[r2SCAN+D3(BJ)] alpha-oxygen (O), under 1.5 GPa pressure: magnetization M = 1.00 μB per atom